We ran r2SCAN+U on Li4Mn3Ti2O10 (space group P-1) and found that its volume of the unit cell is 191.0 Å³ and its number of atoms in the cell is 19.
When KSr3H3I4 (space group Pmm2, no. 25) is calculated with r2SCAN+rVV10, the volume of the unit cell is 316.5 Å³ and the number of formula units Z is 1.
We ran PET-OMat-S (machine-learned potential) on Sc6AgTe2 (space group P-62m, no. 189) and found that its volume of the unit cell is 205.8 Å³ and its number of formula units Z is 1.
When Rh2CoNiAl4 (space group R-3m, no. 166) is calculated with DFT-PBEsol, the volume of the unit cell (hexagonal axes) is 298.2 Å³, the number of formula units Z is 3 and the volume per atom is 12.42 Å³.
We ran OFR2 on AlVO4 (space group F-43m, no. 216) and found that its volume of the unit cell is 504.8 Å³, its number of formula units Z is 4 and its volume per atom is 21.04 Å³.
When ThBiSb (space group I4/mmm, no. 139) is calculated with r2SCAN+rVV10, the volume of the unit cell (Z = 8) is 738.2 Å³ and the volume per atom is 30.76 Å³.
We ran DFT-PBEsol on SrCaCd2O4 (space group P4/mmm) and found that its volume of the unit cell is 119.5 Å³, its number of formula units Z is 1 and its volume per atom is 14.94 Å³.
We ran SevenNet-l3i5 (machine-learned potential) on PrFe2GaP (space group I4mm, no. 107) and found that its volume of the unit cell (Z = 2) is 162.7 Å³.
We ran DFT-PBEsol on TiC (space group P6_3mc, no. 186) and found that its volume of the unit cell (8 atoms) is 92.20 Å³.
We ran r2SCAN+rVV10 on CuAl3As2Se2 (space group P-4m2) and found that its volume of the unit cell (Z = 1) is 176.0 Å³.
When SrCd2O3 (space group R3m, no. 160) is calculated with DFT-r2SCAN, the volume of the unit cell (hexagonal axes, 18 atoms) is 279.4 Å³.
When Au3IrOF4 (space group C2, no. 5) is calculated with DFT-r2SCAN, the volume of the unit cell (Z = 4) is 547.2 Å³.